[r²SCAN] Cu₆O₈Pt (P-1, no. 2): unit-cell volume (15 atoms) = 161.5 Å³
[GFN1-xTB (tight binding)] Al₅AsGaP₅ (Pmm2, no. 25): unit-cell volume = 259.1 Å³, number of formula units Z = 1
[HSE06] RbTlCu2I4 (I222): unit-cell volume = 671.8 Å³, number of formula units Z = 2
[r²SCAN] La₆O₁₂Ta (R-3, no. 148): unit-cell volume (hexagonal axes) = 915.0 Å³, number of formula units Z = 3, volume per atom = 16.05 Å³
[r2SCANh] Ba₂Li₃N₄Nb (C2/c, no. 15): unit-cell volume = 612.8 Å³, number of formula units Z = 4
[r2SCAN+D4] In₂S₂Se (R-3m, no. 166): unit-cell volume (hexagonal axes, Z = 3) = 353.0 Å³, volume per atom = 23.53 Å³
[PBEsol] ordered Hf₂.₅Zr₀.₅Ir₂Cu (C2/m, no. 12) (remark: doubtful: it relaxed to a cell whose proportions differ from the given one's by over 8%): unit-cell volume (24 atoms) = 406.6 Å³
[r²SCAN] CoNiSb₂ (P-3m1, no. 164): unit-cell volume (Z = 1) = 67.24 Å³
[HSE06] AlRu₇ (I4/mmm, no. 139): unit-cell volume = 214.9 Å³, number of formula units Z = 2, volume per atom = 13.43 Å³
[AM05] O₅Sb₂Si (Cmc2₁, no. 36): unit-cell volume (Z = 4) = 431.4 Å³
[PBEsol] OTi₆ (P-31c, no. 163): unit-cell volume = 207.0 Å³, number of atoms in the cell = 14
[EAM (force field)] Au₂Cu₅ (C2/m, no. 12) (remark: doubtful: it relaxed to a cell whose proportions differ from the given one's by over 8%): unit-cell volume = 180.7 Å³, number of atoms in the cell = 14